First-principles data

When kesterite Cu2ZnSiSe4 is calculated with r2SCAN (remark: signs depend on the cell's orientation), the piezoelectric charge coefficient d14 is -1.4 pC/N, the piezoelectric charge coefficient d15 is 0.0 pC/N, the piezoelectric charge coefficient d31 is -0.7 pC/N and the piezoelectric charge coefficient d36 is -0.2 pC/N. When In2Bi3SbTe2 (P1) is calculated with r²SCAN-L (remark: doubtful: it includes the strain energy of another functional's geometry), the enthalpy of mixing ΔH_mix from the P-1 end members InSb2Te and InBi2Te is -2.661 meV per atom. When Si0.71875Ge0.28125/Ge on Ge(001) is calculated with HSE06+SOC, the conduction band lineup (Ge measured from Si0.71875Ge0.28125) is 0.546 eV, the valence band lineup (Si0.71875Ge0.28125 measured from Ge) is -0.386 eV, the calculated energy gap of Si0.71875Ge0.28125 is 0.556 eV and the calculated energy gap of Ge is 0.716 eV. We ran r2SCAN on ZrTi3C2S2 (P3m1) and found that its unscreened Drude plasma energy is 2.70 eV, its lowest unscreened intraband plasma energy over electric-field directions is 2.16 eV, its ħω of the lowest plasmon is 9.35 eV, its α_s (opaque sample) is 48 %, its visible light transmittance of a 10 nm film is 37 % and its spectral extent of optical hyperbolicity is 0.00 eV. We ran r2SCAN on a configurationally random alloy of ZnSiP1.25As0.75 (I-42d) and found that its mean nearest-neighbor Zn–As bond distance is 2.43 angstrom, its mean nearest-neighbor Zn–P bond distance is 2.37 angstrom, its mean nearest-neighbor Si–As bond distance is 2.35 angstrom and its mean nearest-neighbor Si–P bond distance is 2.27 angstrom. We ran r2SCAN on Sr2Cu3O4Br2 (I4/mmm) and found that its DOS effective mass m_d* of the conduction band is 1.8 mₑ, its N_C (300 K) is 6.1e+19 per cm³, its ΔE to next CB (same spin) is 0.81 eV, its energy offset to the CBM of the other spin channel is 0.03 eV, its effective hole mass is 1.4 mₑ and its m*_DOS,h is 2.0 mₑ. We ran HSE06 on Mg2Ge2P3N (C2) (remark: doubtful: it includes the strain energy of another functional's geometry) and found that its ΔE_f is -0.36 eV atom⁻¹. When Lu5In3 (P6_3/mcm) is calculated with LDA, the ΔE_f is -0.36 eV atom⁻¹.